G-phase MnAl12, -1.5% (001) biaxial strain / PBEsol+DMFT / γ: 7.83 mJ/(mol K²)